We ran r2SCAN on Ba₉SrCa₂ in P4/mmm and found that its √⟨v_F²⟩ is 2.96 ×10⁵ m/s and its maximum plasma frequency is 1.87 eV.
We ran r2SCAN on La₁₁Pd₄Ga₉ in Cmmm and found that its bulk resistivity times mean free path along the axis where the product is largest is 80.4 ×10⁻¹⁶ Ω m².
When an Ag(110)/AlInP₂(100) [zincblende (110)] stack is calculated with r²SCAN+rVV10 with HSE06 band edges (remark: this method failed a lab check: a barrier's change between two metals on one substrate), the electron Schottky barrier is 1.26 eV and the hole Schottky barrier is 0.93 eV.
When the point defect N(Se) in Sn₂P₂Se₆ in P2₁/c (Wyckoff position 4e (0.29, 0.7, 0.96), at the chemical potential limit most favorable to the defect) is calculated with r²SCAN+rVV10 with HSE06 band edges (remark: further charges may be stable), the defect formation energy at the valence band maximum (q = 0) is 2.43 eV and the defect formation energy at the valence band maximum (q = -1) is 2.59 eV.
We ran the study of doping limits (r²SCAN+rVV10, against HSE06's band edges) on HgCd₂Se₃ in Cc and found that its CBM energy minus n-type Fermi-level pinning energy is -0.62 eV and its EF − EV at the p-type doping limit is -0.06 eV.
When Y₂I₂Cl in C2/m is calculated with r²SCAN+rVV10, the effective mass of electrons is 1.40 m₀.
When Cs₂Bi₂MnS₅ in Pnma is calculated with r²SCAN+rVV10, the formation energy relative to the convex hull is 1 meV/atom, the cohesive energy is 3.54 eV/atom, the ρ_calc is 5.01 g/cc and the SOC-corrected formation energy is -0.918 eV/atom.
We ran r2SCAN on NiGe in P63/mmc and found that its rigidity modulus is 56.7 GPa, its modulus of elasticity is 152 GPa, its Poisson ratio is 0.34, its ρ_calc is 7.93 g/cc, its bulk modulus is 155 GPa and its A^U is 2.1.
We ran PBEsol on CsRbBr₂F₂ in I4mm and found that its min. optical phonon freq. at Γ (imag. as negative) is 38.38 cm⁻¹, its mean high-frequency relative permittivity is 2.920, its n∞ (orientational average) is 1.709 and its optical birefringence (extraordinary minus ordinary) is 0.433.
When Mn₄Nb₂O₉ in P-3c1 is calculated with r²SCAN+U, the formation energy relative to the convex hull is 0.0 meV/atom and the ρ_calc is 5.20 g/cc. Experiment gives it a density of 5.19 g/cm³ (298 K, X-ray density).
When β-Li₃TaO₄ (under an applied pressure of 5 GPa) is calculated with r2SCAN, the effective mass of electrons is 1.54 m₀.
When C₂₀H₂₈CoN₄O₁₂ in P-1 is calculated with r²SCAN+rVV10, the N 2p orbital occupancy per atom is 3.8, the barycentre of the filled part of the N 2p band referenced to the valence band edge Ev is -5.87 eV, the H 1s orbital occupancy per atom is 0.5, the barycentre of the filled part of the H 1s band referenced to the valence band edge Ev is -7.49 eV, the Co 3d orbital occupancy per atom is 7.2 and the barycentre of the filled part of the Co 3d band referenced to the valence band edge Ev is -1.73 eV.